Computed values

DFT (HSE06) gives MnFe2O4 (Imma) a bandgap of the HSE06 calculation used as input to G0W0 of 1.23 eV.
DFT (HSE06) predicts that FeTaTe3 (P21/m) (start: HSE06) has a bandgap of the HSE06 calculation used as input to G0W0 of 0.47 eV.